When zinc-blende AlAs is calculated with MPB, on r2SCAN with the gap of HSE06, the short-wavelength limit of anomalous group-velocity dispersion in a waveguide is 660 nm.